First-principles data

CsRbLiAlH6 (space group P3m1, #156)
functional: PBEsol
unit cell volume: 148.9 Å³
number of atoms in the cell: 10
volume per atom: 14.89 Å³

Zr4Ru (space group I4/m, #87)
functional: PBEsol
unit cell volume: 199.3 Å³
number of formula units Z: 2

TiCrN2 (space group P-6, #174)
functional: PET-OMat-S (machine-learned potential)
unit cell volume (12 atoms): 114.6 Å³
volume per atom: 9.550 Å³

AgAuICl (space group Cm, #8)
functional: WC
unit cell volume: 263.2 Å³
number of formula units Z: 2
volume per atom: 32.90 Å³